DFT results

Formula	Symmetry	Functional	Result
Hf2Se3	P21/m, monoclinic	PBEsol	cell volume 220.2 Å³; number of formula units Z 2; volume per atom 22.02 Å³
Cu3TaTe4	P-43m	HSEsol	cell volume (Z = 1) 206.7 Å³
Hf3ZrO8	Pmm2, orthorhombic	PET-OMat-S (machine-learned potential)	cell volume 135.9 Å³; number of formula units Z 1
Mg2CdN2	C2/m	r²SCAN+rVV10	cell volume 287.3 Å³; number of atoms in the cell 20; volume per atom 14.37 Å³
YbMg2Bi2	P-3m1, trigonal	SevenNet-0 (machine-learned potential)	cell volume (5 atoms) 153.9 Å³
SrCdF4	I41/a, tetragonal	r²SCAN	cell volume (24 atoms) 349.5 Å³; volume per atom 14.56 Å³
SnGeO	Cmcm	r²SCAN+rVV10	cell volume (156 atoms) 2934 Å³
Pd4PbSb3	P-6m2, hexagonal	r²SCAN	cell volume (8 atoms) 167.4 Å³
PtRhNiAl3	P4mm, tetragonal	HSE06	cell volume (6 atoms) 78.59 Å³
C40 CrSi2	P6222, hexagonal	HSE06	cell volume 102.9 Å³; number of atoms in the cell 9
La3YLu2Se3S3	Cm, monoclinic	HSE06	cell volume (Z = 2) 573.3 Å³; volume per atom 23.89 Å³
Sc2TaNbO8	P1	SevenNet-l3i5 (machine-learned potential)	cell volume 136.4 Å³; number of formula units Z 1; volume per atom 11.36 Å³
(NO2)8Pt(AsF6)7F6	P-1	r²SCAN+rVV10	cell volume (Z = 1) 964.8 Å³; volume per atom 12.06 Å³
BiScO4	P2/c	r²SCANh	cell volume (12 atoms) 149.8 Å³; volume per atom 12.48 Å³
Pt4Zn3Si3	P2/m, monoclinic	PBE	cell volume (10 atoms) 160.1 Å³; volume per atom 16.01 Å³
CuFeO2	I-4m2, tetragonal	r²SCAN	cell volume (8 atoms) 111.5 Å³